r2SCAN meta-GGA predicts that PuCa4H10 in R-3m has a J_s of 0.35 T and a spin polarization at E_F of -12 %.
r2SCAN meta-GGA gives titanite-type TaAlCaO5 a highest LO frequency of the IR-active modes of 898 cm-1.